{"compound": "Ba2BiAs2", "space_group": "Cmmm", "method": "r²SCAN+rVV10", "ρλ along the worst axis [×10⁻¹⁶ Ω m²]": 37.3}
{"compound": "BaIrAuGa₂", "space_group": "No. 123", "method": "r2SCAN", "Im ε_inter at ħω = 0.5 eV": 1.8, "Im ε_inter at ħω = 0.75 eV": 1.5, "Im ε_inter at ħω = 1 eV": 1.7, "Im ε_inter at ħω = 1.25 eV": 2.9, "Im ε_inter at ħω = 1.5 eV": 5.7, "Im ε_inter at ħω = 2 eV": 11}
{"compound": "Ga4As3P", "space_group": "P-43m", "system": "P on Ga's site", "method": "HSE06", "(+2/+1) defect level above the top of the valence band [eV]": 0.86, "(+2/+1) defect level below the bottom of the conduction band [eV]": 0.81, "(+1/0) defect level above the top of the valence band [eV]": 1.00, "(+1/0) defect level below the bottom of the conduction band [eV]": 0.67}
{"compound": "Ba₃MnSn₂O₉", "space_group": "No. 164", "system": "calculated at 300 K", "method": "r²SCAN+U", "median mean free path of heat-carrying phonons [nm]": 49, "median phonon group velocity (heat-carrying modes) [km/s]": 3.4, "thermal-conductivity-weighted median phonon lifetime [ps]": 13}
{"compound": "MnSb₂F₁₂", "space_group": "No. 2", "method": "r²SCAN+U+rVV10", "m_h* (∥ b) [m_0]": 9.5}
{"compound": "SrRhGa", "space_group": "No. 62", "method": "r2SCAN", "volume-normalized absorption cross section of a small nanosphere in water (400–700 nm) [μm²/μm³]": 22, "volume-normalized absorption cross section of a small nanosphere in water (700–1350 nm) [μm²/μm³]": 6.0}
{"compound": "Bi₆TeO₁₂", "space_group": "No. 148", "system": "Oᵢ center, under the most favorable growth conditions for the defect", "method": "r²SCAN+rVV10 with HSE06 band edges", "remark": "further charges may be stable", "formation energy ΔE_f with the Fermi level at the center of the bandgap [eV]": 0.36}
{"compound": "BaMg(CO₃)₂", "space_group": "No. 166", "method": "r2SCAN", "EFG V_zz (Ba) [×10²¹ V/m²]": 7.33, "Ba quadrupolar asymmetry parameter η_Q": 0.00, "magnitude of C_Q(Ba) [MHz]": 41.8, "highest Ba NQR frequency [MHz]": 20.9, "EFG V_zz (Mg) [×10²¹ V/m²]": 0.147, "Mg quadrupolar asymmetry parameter η_Q": 0.00}
{"compound": "CuZn3O3", "space_group": "P4/nmm", "method": "r2SCAN", "V/N [Å³ per atom]": 11.6}
{"compound": "amorphous HfAl2O5", "system": "Cd on Hf's site, mean over sites", "method": "HSE06", "remark": "this method missed its lab check; a learned potential made the glass; only 2 of 6 sites gave a value", "vertical defect level above E_v, charge state -1 to 0 [eV]": 0.06, "E_C − E_t, vertical transition -1 → 0 [eV]": 5.75}
{"compound": "C₈H₈Ag₂CoN₆O₁₁", "space_group": "No. 2", "method": "r²SCAN+rVV10", "formation energy [eV per atom]": -0.64}
{"compound": "C₁₂H₁₀I₃N₂Sb", "space_group": "No. 2", "method": "r²SCAN+rVV10", "V/N [Å³ per atom]": 14.7}